Simulation summary

| formula | space group | method | result |
|---|---|---|---|
| Cs6Se2ICl | P-6m2 | r2SCAN | cell volume V 558.2 Å³; number of atoms in the cell 10; volume per atom 55.82 Å³ |
| TiNb3Pd8 | Immm | r2SCAN | cell volume V (24 atoms) 378.0 Å³; volume per atom 15.75 Å³ |
| Al4NPAs2 | I-42m | mBEEF | cell volume V 292.0 Å³; number of atoms in the cell 16; volume per atom 18.25 Å³ |
| Zr2TaC3 | I4/mmm | r2SCAN | cell volume V 148.1 Å³; number of atoms in the cell 12 |
| Au3AgIn5 | I-4m2 | r2SCAN | cell volume V (Z = 2) 415.7 Å³ |
| Pb2LaNbO6 | Pmm2 | LDA | cell volume V 164.5 Å³; number of formula units Z 1 |
| AgBP2S6 | C2 | rVV10 | cell volume V (20 atoms) 422.4 Å³; volume per atom 21.12 Å³ |
| Y4Au3Zn | P4/mmm | r2SCAN+SOC | cell volume V (Z = 1) 182.4 Å³ |
| MgSn3 | Cmmm | SevenNet-0 (machine-learned potential) | cell volume V (8 atoms) 209.4 Å³; volume per atom 26.18 Å³ |
| CdSb2O6 | P-31m | r2SCAN+rVV10 | cell volume V 114.2 Å³; number of atoms in the cell 9 |
| W2SSe3 | P3m1 | GFN1-xTB (tight binding) | cell volume V 109.9 Å³; number of formula units Z 1 |
| CaMgAu2Zn | F222 | PBEsol | cell volume V 409.0 Å³; number of formula units Z 4 |
| NbWSe4 | P-6m2 | rVV10 | cell volume V (Z = 1) 132.8 Å³ |
| KAgPdBr4 | Pmmm | PET-OMAD-S (machine-learned potential) | cell volume V (7 atoms) 200.1 Å³ |
| KSrP3O9 | P-1 | r2SCAN+rVV10 | cell volume V (28 atoms) 390.9 Å³ |
| Cd5Mg2S6Se | R3m | PET-OMat-S+D3(BJ) (machine-learned potential) | cell volume V (hexagonal axes) 1043 Å³; number of formula units Z 3; volume per atom 24.83 Å³ |